Calculated properties

* Na2PbTcF8 in P2/m, monoclinic: r2SCAN modulus of the Tc atomic spin moment with SO coupling 1.72 Bohr magnetons
* Cs3UF7 in Cm, monoclinic: r2SCAN+U modulus of the U atomic spin moment with SO coupling 1.57 Bohr magnetons, net spin moment with SOC 1.90 μB per formula unit
* Ba3MnPu2O9 in P321, trigonal: r2SCAN+U modulus of the Mn atomic spin moment with SO coupling 3.99 Bohr magnetons, modulus of the Pu atomic spin moment with SO coupling 2.80 Bohr magnetons
* Tl2FeRhO6 in R3, rhombohedral: r2SCAN+U modulus of the Fe atomic spin moment with SO coupling 3.95 Bohr magnetons
* GdAu2O4 in C2/c, monoclinic: r2SCAN modulus of the Gd atomic spin moment with SO coupling 6.87 Bohr magnetons
* TaSeAt in F-43m, cubic: r2SCAN+rVV10 modulus of the Ta atomic spin moment with SO coupling 0.24 Bohr magnetons
* Hf2Co2Ir2GaAl in P-4m2, tetragonal: r2SCAN modulus of the Co atomic spin moment with SO coupling 1.46 Bohr magnetons
* rock-salt cerium antimonide: r2SCAN+rVV10 modulus of the Ce atomic spin moment with SO coupling 1.01 Bohr magnetons
* HgCoCl4 in P-42c, tetragonal: r2SCAN+U+rVV10 modulus of the Co atomic spin moment with SO coupling 2.59 Bohr magnetons, net spin moment with SOC 3.00 μB per formula unit
* Rb4OsO4 in I4/m, tetragonal: r2SCAN modulus of the Os atomic spin moment with SO coupling 0.79 Bohr magnetons
* BiTiSe2 in C2/c, monoclinic: r2SCAN modulus of the Ti atomic spin moment with SO coupling 0.25 Bohr magnetons
* HgCr2Se3S in Imm2, orthorhombic: r2SCAN modulus of the Cr atomic spin moment with SO coupling 2.87 Bohr magnetons, net spin moment with SOC 5.99 μB per formula unit